Crystal & Symmetry & Method & Result \\
\hline
cubic GeV4S8 & - & r²SCAN & electron density of states mass 0.84 m_e; effective density of conduction states at 300 K 1.9e+19 per cm³; distance to the next conduction band of its spin 0.52 eV; hole mass 4.1 m_e; hole density of states mass 6.2 m_e; effective density of valence states at 300 K 3.9e+20 per cm³ \\
Tl2F3 & C2/m & r²SCAN & electron density of states mass 0.88 m_e; effective density of conduction states at 300 K 2.1e+19 per cm³; distance to the next conduction band 3.26 eV; hole mass 3.3 m_e; hole density of states mass 5.5 m_e; effective density of valence states at 300 K 3.2e+20 per cm³ \\
FeGeOSe & P212121 & r²SCAN & electron density of states mass 1.3 m_e; effective density of conduction states at 300 K 3.7e+19 per cm³; distance to the next conduction band of its spin 0.07 eV; hole mass 3.1 m_e; hole density of states mass 4.4 m_e; effective density of valence states at 300 K 2.3e+20 per cm³ \\
C18H15NO2 & P-1 & r2SCAN+rVV10 & electron density of states mass 9.5 m_e; effective density of conduction states at 300 K 7.4e+20 per cm³; distance to the next conduction band 0.00 eV; hole mass 12 m_e; hole density of states mass 12 m_e; effective density of valence states at 300 K 9.8e+20 per cm³ \\
EuLuF5 & C2/c & r²SCAN & electron density of states mass 0.36 m_e; effective density of conduction states at 300 K 5.5e+18 per cm³; distance to the next conduction band of its spin 0.91 eV; distance to the conduction bottom of the other spin 0.26 eV; hole density of states mass 44 m_e; effective density of valence states at 300 K 7.4e+21 per cm³ \\
Nd3CuGeSe7 & P63 & r2SCAN+rVV10 & electron density of states mass 1.0 m_e; effective density of conduction states at 300 K 2.6e+19 per cm³; distance to the next conduction band 0.39 eV; hole mass 1.0 m_e; hole density of states mass 1.9 m_e; effective density of valence states at 300 K 6.4e+19 per cm³ \\
C18H13BrN2O & P-1 & r2SCAN+rVV10 & electron density of states mass 4.6 m_e; effective density of conduction states at 300 K 2.4e+20 per cm³; distance to the next conduction band 0.02 eV; hole mass 5.6 m_e; hole density of states mass 3.9 m_e; effective density of valence states at 300 K 1.9e+20 per cm³ \\
RbNpGeO5 & C2/c & r²SCAN & electron density of states mass 5.3 m_e; effective density of conduction states at 300 K 3.1e+20 per cm³; distance to the next conduction band of its spin 0.00 eV; hole mass 23 m_e; hole density of states mass 14 m_e; effective density of valence states at 300 K 1.3e+21 per cm³ \\
Cs2Rb2HgSb2 & R-3m & r2SCAN+rVV10 & electron density of states mass 0.29 m_e; effective density of conduction states at 300 K 4e+18 per cm³; distance to the next conduction band 1.04 eV; hole mass 1.5 m_e; hole density of states mass 3.2 m_e; effective density of valence states at 300 K 1.5e+20 per cm³ \\
NaLiWF6 & C2/c & r2SCAN+U & electron density of states mass 17 m_e; effective density of conduction states at 300 K 1.7e+21 per cm³; distance to the next conduction band of its spin 0.00 eV; distance to the conduction bottom of the other spin 1.01 eV; hole mass 20 m_e; hole density of states mass 11 m_e \\
Al4SnO7 & Pmn21 & r²SCAN & electron density of states mass 0.65 m_e; effective density of conduction states at 300 K 1.3e+19 per cm³; distance to the next conduction band 0.69 eV; hole mass 3.3 m_e; hole density of states mass 3.8 m_e; effective density of valence states at 300 K 1.9e+20 per cm³ \\
NiCr(PO4)2 & P1 & r2SCAN+U & electron density of states mass 7.9 m_e; effective density of conduction states at 300 K 5.6e+20 per cm³; distance to the next conduction band of its spin 0.12 eV; distance to the conduction bottom of the other spin 2.64 eV; hole mass 8.7 m_e; hole density of states mass 5.5 m_e \\